Computed values

BEEF-vdW run on Ho4AlS2 (space group Cmcm, no. 63), compare: mixture finished: DFT formation energy E_form (BEEF-vdW) = -1.238 eV/atom, Bayesian error estimate for the energy of formation (BEEF-vdW) = 0.121 eV/atom, uncertainty in the energy above the competing-phase mixture = 12 meV/atom, fraction of ensemble samples in which its formation from the competing phases is energetically favourable = 7 %